With DFT (r2SCAN), we obtain for Ru₂Ni in P6̄2m a DOS near EF (about ±0.2 eV) of 1.125 states/eV per atom, a direction-averaged Drude plasma frequency of 4.804 eV, a ħω_p,ab of 4.487 eV, an intraband plasma frequency ωp (E ∥ c) of 5.383 eV, a bulk resistivity × MFP, directional mean of 6.967 10⁻¹⁶ Ω m² and a ρ0λ within the basal plane of 8.074 10⁻¹⁶ Ω m².

With r2SCAN+rVV10, we obtain for C₃Si₅ in Pmm2 a DOS near EF (about ±0.2 eV) of 0.180 states/eV per atom.

Calculations on orthorhombic NiGe in Pnma with OFR2 yield a DOS near EF (about ±0.2 eV) of 0.319 states/eV per atom.

Calculations on HfTiZnGa in I4̄m2 with LDA (VWN) yield a DOS near EF (about ±0.2 eV) of 0.810 states/eV per atom and a mean magnitude of the group velocity on the Fermi surface of 3.345 10⁵ m/s.

With DFT-PBEsol, we obtain for BaIrNiSi2 in I-4m2 a DOS near EF (about ±0.2 eV) of 0.565 states/eV per atom, a polycrystalline shear modulus in the Voigt-Reuss-Hill approximation of 34.35 GPa, an isotropic Young's modulus in the Voigt–Reuss–Hill (VRH) scheme of 88.51 GPa, an elastic tensor component C11 of 140.4 GPa, an elastic tensor component C12 of 35.53 GPa and an elastic tensor component C13 of 61.75 GPa.

Calculations on 4H hexagonal Ag (-1.2% strain applied along the [112̄0] axis) with DFT (r2SCAN) yield a DOS near EF (about ±0.2 eV) of 0.266 states/eV per atom, a mean magnitude of the group velocity on the Fermi surface of 14.25 10⁵ m/s and a tension-positive uniaxial stress of -1.324 GPa.

With PBEsol+SOC, we obtain for ZrIrGa₅ in P4/mmm a DOS near EF (about ±0.2 eV) of 0.387 states/eV per atom.

With BEEF-vdW, we obtain for MnCo₂Ga₃ in P4/mmm (P = 12 GPa) a DOS near EF (about ±0.2 eV) of 0.414 states/eV per atom, a spin polarization near EF of -4.30 % and a largest atomic spin magnetic moment of 2.171 μB.

With rVV10, we obtain for ScAuTe₃ in Cmc2₁ a DOS near EF (about ±0.2 eV) of 0.532 states/eV per atom.

With TPSS, we obtain for Al₄Sn in I4/m a DOS near EF (about ±0.2 eV) of 0.432 states/eV per atom.

With hybrid DFT (HSE06), we obtain for the (10-10) surface of V3Mo2Cr4 in P-3m1 (3.6 Å film) a DOS near EF (about ±0.2 eV) of 0.646 states/eV per atom.

Calculations on Zr8Mo in I4/mmm with vdW-DF-C09 yield a DOS near EF (about ±0.2 eV) of 1.491 states/eV per atom.